First-principles data

Compound; Space group; Method; Formation enthalpy [eV atom⁻¹]
Ca2Pd3AlSi4; P-4m2; DFT-r2SCAN; -0.70